First-principles data

C5CuFeN6O (#107) was studied in r2SCAN meta-GGA, where its formation energy equals 0.34 eV per atom. Within r2SCAN meta-GGA, B2Rh3Sr (#191) is found to have a calculated density of 8.56 g/cc and an electronic DOS g(EF) of 0.20 per eV per atom. Br2CaGa2Te2 (#156) (no spin) was studied in r2SCAN+rVV10, where its calculated density equals 4.52 g/cc and its energy of cohesion equals 3.54 eV per atom. Cl3RhTe6 (#167) (gap: HSE06, wavelength: 589, thickness: 500) was studied in r2SCAN+rVV10 with independent particles and HSE06's gap, where absorption reaches 1 per μm (remark: by direct transitions alone, 0.15 eV above the indirect gap), where its photon energy at which the absorption coefficient reaches 1 μm⁻¹ equals 1.84 eV. Within r2SCAN+rVV10, O6Sb2Ti (#143) is found to have an electron density-of-states effective mass of 3.18 m0, a minimum directional electron effective mass of 0.99 m0, a vertical energy gap from the conduction band edge to the next band up of 0.84 eV, a m*_DOS,h of 0.78 m0, a hole effective mass in the lightest direction of 0.54 m0 and an effective hole mass mh* along the direction of largest mass of 0.97 m0. Heusler LiNi2Ge (Fm-3m) was studied in r2SCAN meta-GGA, where its calculated density equals 7.38 g/cc, its energy of cohesion equals 4.01 eV per atom and its electronic DOS g(EF) equals 0.59 per eV per atom. The (10-10) surface of wurtzite AlN (P63mc) (10.8 Å film) was studied in rVV10 (remark: doubtful: it includes the strain energy of another functional's geometry), where its γ_surf equals 2.43 J/m^2. Within r2SCAN+rVV10, averaged at 300 K, K2Pd3Te4 (#69) is found to have an avg. mh* of 0.64 m0. Within r2SCAN meta-GGA, InPb3 (#221) is found to have a calculated density of 10.17 g/cc, an energy of cohesion of 2.71 eV per atom and an electronic DOS g(EF) of 0.59 per eV per atom. Ba2O6TiZr (#225) was studied in HSE06 hybrid DFT, where its formation energy equals -3.32 eV per atom. SnSi3 (P-4m2) (+1.5% biaxial strain in the (001) plane) was studied in DFT (PBE), where its atomic volume equals 24.3 Å³ per atom. W2NiB2 (Immm) was studied in r2SCAN meta-GGA, where its calculated density equals 14.54 g/cc, its energy above the lowest-energy combination of other phases equals -36 meV atom⁻¹, its energy of cohesion equals 7.05 eV per atom and its electronic DOS g(EF) equals 0.29 per eV per atom.